compound & symmetry & system & method & conductivity mass with 10²⁰ electrons per cm³ at 300 K [mₑ] & complexity factor with 10²⁰ electrons per cm³ at 300 K & peak power factor with electrons at 300 K for 10 fs along the best axis [μW/(cm K²)] & conductivity mass with 10²⁰ holes per cm³ at 300 K [mₑ] & complexity factor with 10²⁰ holes per cm³ at 300 K & peak power factor with holes at 300 K for 10 fs along the best axis [μW/(cm K²)] \\
\hline
SrCaSi & Pnma & temperature: 300, doping: 20 & DFT (r2SCAN) & 0.36 & 1.1 & 6.6 & 0.87 & 3.3 & 20.1 \\